orthorhombic BaLiKH₄ (Cmcm, no. 63) was studied in r²SCAN, where its average Bader volume per K atom equals 20.9 Å³, its average Bader volume per Li atom equals 3.6 Å³, its average Bader volume per Ba atom equals 28.3 Å³ and its average Bader volume per H atom equals 14.6 Å³.
Within GGA-PBEsol, Zn2AuAlS4 (I-42m) is found to have a total magnetic moment per atom of 0.00 Bohr magnetons per atom.